Within r2SCAN + SOC, SrLa2ZnO5 (I4/mcm) is found to have a hole-band spin splitting of 0.00 meV, a VB spin-splitting coefficient α of 0.00 eV Å, a conduction-band spin splitting of 0.00 meV and a conduction band spin splitting parameter α_c of 0.00 eV Å.